{"compound": "Zr5GaGe3", "space_group": "Cmcm", "method": "r²SCAN", "unit cell volume [Å³]": 692.6, "number of formula units Z": 4}